DFT results

Compound; Symmetry; Method; Result
KLiSnTe2; C2/m; r2SCAN+rVV10; E_form -0.8 eV per atom
AlIrFeTi; F-43m, cubic; r²SCAN; "vibrational free energy at 50 K 47 meV/atom; vibrational free energy at 100 K 45 meV/atom; vibrational free energy at 200 K 34 meV/atom; vibrational free energy at 298 K 14 meV/atom; vibrational free energy at 600 K -87 meV/atom; vibrational free energy at 1000 K -280 meV/atom"